First-principles data

monoclinic Al7N2P3As2 (Cm, No. 8) / GFN1-xTB (tight binding) / unit cell volume (Z = 2) 515.3 Å³ / volume per atom 18.40 Å³